Compound	Space group	Functional	Cell volume V (64 atoms) [Å³]
cubic AgGa6As9	F-43m	r2SCAN+rVV10	1486